Computed values

Compound & Space group & Case & Functional & Result \\
\hline
hexagonal Ti3Pd3GeSi2 & P-62m & - & r2SCAN & 450 nm reflectance 48 %; 550 nm reflectance 51 %; 633 nm reflectance 55 %; 650 nm reflectance 56 % \\
orthorhombic CuInHfS4 & Imma & N replacing S (NS), 8h position, fractional coordinates 0, 0.01, 0.25, optimal growth conditions for forming this defect & r2SCAN with HSE06 band edges & ΔHf (EF = E_VBM + Eg/2) 1.67 eV \\
rhombohedral Rb3Ac3PuS8 & R-3m & - & r2SCAN+rVV10 & conduction-band effective mass parallel to the ab plane 13 m_e \\
orthorhombic C4H4N2O2 & Pbca & - & r2SCAN+rVV10 & electron m* (∥ c) 2.0 m_e; electron m* (∥ b) 2.2 m_e; electron effective mass along the a axis 3.6 m_e \\
rhombohedral strontium uranate & - & positive charge carriers (holes) & r2SCAN + SOC & Seebeck coefficient α for a doping density of 1e+18/cm³ at 600 K 810 μV/K; Seebeck coefficient α for a doping density of 1e+19/cm³ at 600 K 611 μV/K; Seebeck coefficient α for a doping density of 1e+20/cm³ at 600 K 413 μV/K; Seebeck coefficient α for a doping density of 1e+21/cm³ at 600 K 216 μV/K \\
CuWO4 & P-1 & - & r2SCAN+U & average partial charge on copper by Bader partitioning 1.30 e; average partial charge on tungsten by Bader partitioning 3.12 e; average partial charge on oxygen by Bader partitioning -1.11 e \\
monoclinic BeZnSe2 & Cm & under uniaxial strain of -0.8% in the [010] direction & PBEsol & electron effective mass 0.17 m_e \\
monoclinic Ga4TiO8 & C2/m & (20-1) surface, outermost layer O, subsurface Ga & r2SCAN & filled surface-state position with respect to the VB maximum 0.85 eV; directionally averaged tensile surface stress 1.5 N/m \\
rhombohedral PtAg2Cu4 & R3m & (11-20) surface, t_film = 4.1 Å & r2SCAN & electronic density of states near the Fermi level (within about 0.2 eV) 0.522 states/eV per atom \\
hexagonal ZrCu3Zn2 & P6_3/mmc & - & r2SCAN & 450 nm reflectance 46 %; 550 nm reflectance 54 %; 633 nm reflectance 61 %; 650 nm reflectance 62 % \\
Mn3Si3O10 & C2/c & - & HSE06 & computed energy band gap 3.10 eV \\
monoclinic NiGa & C2/m & - & r2SCAN & interband ε2 at 3 eV 10; interband ε2 at 5 eV 12 \\